DFT results

According to r2SCAN+rVV10, BaCdOS in P63mc has a theoretical density of 5.26 g cm⁻³, a signed distance to the hull of all other phases (positive above) of -24 meV per atom and a cohesive energy of the solid of 4.29 eV per atom.
According to r2SCAN+U, Cr4B6O15 in R3 has a calculated electronic band gap of 3.76 eV.
According to HSEsol, tetragonal Cs2AgGaBr6 in P4/mmm, tetragonal has a cell volume per atom of 31.0 Å3/atom.
According to DFT-r2SCAN, L10 CuNi (110) (12.2 Å thick film) has an E_vac − E_F of 4.90 eV.